Calculated properties

Y2IrPdC (P4/mmm)
functional: r²SCAN
volume: 19 Å3/atom

RbLiHfS3 (Cmcm), Li on Hf's site, in the growth that favours it most
functional: r²SCAN with HSE06 band edges
remark: further charges may be stable
formation energy in the -1 charge state with the Fermi level at the valence band maximum: 2.87 eV
formation energy in the -3 charge state with the Fermi level at the valence band maximum: 4.95 eV

rhombohedral CoMnO₃ (#148)
functional: r²SCAN+U
B/G: 2.24
longitudinal speed of sound: 7.46 km/s
shear-wave speed cs: 3.95 km/s
average speed of sound: 4.41 km/s
T_Debye: 616 K
minimum lattice thermal conductivity: 1.9 W m⁻¹ K⁻¹

tetragonal TiTe₄ (#124)
functional: LDA
computed VBM–CBM gap: 0.0 eV

cubic ScIr₂Ga (#225)
functional: r²SCAN
volume: 15 Å3/atom

rhombohedral MgNbO₃ (#161)
functional: r²SCAN
polarization-dependent reflectance difference (633 nm): 76 points
mean imaginary relative permittivity ε″ due to interband transitions in the 800–2500 nm range: 15.8
mean absorption cross section per unit volume of a small sphere in water at wavelengths from 700 to 1350 nm: 35.9 μm² per μm³
mean absorption cross section per unit volume of a small sphere in water at wavelengths from 400 to 700 nm: 0.4 μm² per μm³

monoclinic CaCrO₂Br (#12)
functional: r²SCAN+U
energy above the hull (EAH): 93 meV atom⁻¹
density: 4.02 g/cc

monoclinic MgRuO₄ (#14)
functional: r²SCAN
volume: 11 Å3/atom

hexagonal Nb₂FeAl₃ (#194)
functional: r²SCAN
remark: metallic, and in good metals electrons carry most of the heat
B/G: 1.43
longitudinal speed of sound: 7.18 km/s
shear-wave speed cs: 4.31 km/s
average speed of sound: 4.77 km/s
T_Debye: 575 K
minimum lattice thermal conductivity: 1.4 W m⁻¹ K⁻¹

monoclinic LuRuO₄ (#14)
functional: r²SCAN
hole mass along the b-axis: 3.6 mₑ
effective hole mass along the crystallographic c axis: 5.2 mₑ
hole effective mass along a*: 14 mₑ

hexagonal BaHfSi₃O₉ (#188)
functional: r²SCAN
remark: signs depend on the cell's orientation
piezoelectric strain constant d22: 1.5 pC/N

rhombohedral MoSiP₃O₁₁ (#167)
functional: r²SCAN+U
Mo c-axis RMS displacement at 298 K: 0.066 Å
Mo RMS displacement ⊥ c at 298 K: 0.072 Å
Si c-axis RMS displacement at 298 K: 0.073 Å
Si RMS displacement ⊥ c at 298 K: 0.078 Å
P c-axis RMS displacement at 298 K: 0.075 Å
P RMS displacement ⊥ c at 298 K: 0.078 Å